First-principles data

Within BEEF-vdW, Hf2Ti2O (No. 123) is found to have an E_f of -1.03 eV atom⁻¹.
Within r2SCAN+U+rVV10, Cu2VO3(AsO4) (No. 9) is found to have an E_f of -1.48 eV atom⁻¹.